Q: What does DFT (r2SCAN) give for the barium cerium nickel arsenide BaCeNi₂As₂ (P-3m1)?
A: The total magnetic moment per atom is 0.00 μ_B/atom.

Q: What does DFT (r2SCAN) give for the cobalt nickel arsenide CoNiAs₄ (P2/m)?
A: The electronic density of states at the Fermi level N(EF) is 0.20 per eV per atom.

Task: estimate the mBEEF result for TiIrCoCu intermetallic (Pmmm).
Answer: density of states within about 0.2 eV of the Fermi energy 0.394 states/eV per atom, average Fermi velocity 4.312 10⁵ m/s, electron spin polarization in an energy window around EF -39.46 % and largest atomic spin magnetic moment 1.405 Bohr magnetons

Q: What does DFT (r2SCAN) give for stannite-type copper zinc silicon selenide?
A: The frequency of the strongest IR mode is 375 cm^-1, the maximum IR mode intensity is 679 km/mol, the total integrated IR intensity is 1488 km/mol and the frequency of the highest polar LO mode is 417 cm^-1.

Q: What does hybrid DFT (HSE06) give for La2SiO4Se (Pbcm)?
A: The calculated min. direct gap is 3.83 eV and the calculated SOC-corrected band gap is 3.73 eV.

Q: What does DFT (r2SCAN) give for MnFe₃Pt₁₂ intermetallic (P4/mmm)?
A: The calculated E_gap is 0.00 eV.

Task: estimate the DFT (r2SCAN) result for silver selenite (Ag₂SeO₃) (P2₁/c).
Answer: electron effective mass along the b axis 0.81 m_e, effective mass of electrons at an angle of 13° to [101] 0.88 m_e and effective mass of electrons at an angle of 7° to [10−1] 1.3 m_e

Task: estimate the r²SCAN+SOC result for MgP4 (P21/c).
Answer: valence-band spin-splitting energy 0.00 meV, spin-splitting parameter α of the valence band 0.00 eV Å, conduction-band spin splitting Δc 0.00 meV and spin-splitting strength α in the conduction band 0.00 eV Å

Q: What does DFT (r2SCAN) give for a disordered solid solution of HfₓMn₁₋ₓB₂ (x = 0.75) (P6/mmm)?
A: The site-averaged size of the atomic-sphere spin moment on manganese is 3.45 Bohr magnetons.

Q: What does DFT (r2SCAN) give for NbSb₃O₈ (Pc)?
A: The ΔE(VB1–VB2) is 0.00 eV.

Task: estimate the DFT (r2SCAN) result for Mg2Pt2Ge (C2/c).
Answer: interband ε2 at 0.5 eV 33, interband ε2 at 0.75 eV 25, interband ε2 at 1 eV 24, interband ε2 at 1.25 eV 21, interband ε2 at 1.5 eV 23 and interband ε2 at 2 eV 17

Q: What does DFT (r2SCAN) give for a neutral germanium vacancy in BeZnGe₂As₄ (I-4) (Wyckoff position 2d at (0, 0.5, 0.75), in the Ge-rich limit) (remark: ends as As on Ge's site beside a vacancy of As)?
A: The change in net magnetic moment is 0.0 Bohr magnetons.